DFT results

formula  symmetry  functional  result
La2AuCu  Fm-3m  r2SCAN meta-GGA  cell volume V (Z = 4) 411.8 Å³; volume per atom 25.74 Å³
C15 Al2Ca  Fd-3m, #227  vdW-DF-cx  cell volume 505.8 Å³; number of atoms in the cell 24; volume per atom 21.07 Å³
TiSi2O6  C222  PW91  volume of the conventional unit cell 289.8 Å³; number of atoms in the cell 18
BiF4Fr2H2Na  I4/mmm, #139  r2SCANh  volume of the unit cell (Z = 2) 396.7 Å³; volume per atom 19.83 Å³
Ga5ScN6  R3  MACE-MPA-0+D3(BJ) (machine-learned potential)  volume of the unit cell (hexagonal axes, Z = 3) 422.4 Å³
Gd3Y2Zn2  P63/mmc, #194  PBE+U  volume of the conventional unit cell (Z = 4) 778.7 Å³
BaH3Ni  Pm-3m, #221  r2SCAN meta-GGA  unit-cell volume (Z = 1) 56.30 Å³
I2S2Ti  P-1, #2  HSE06+D3  volume of the conventional unit cell 288.6 Å³; number of formula units Z 2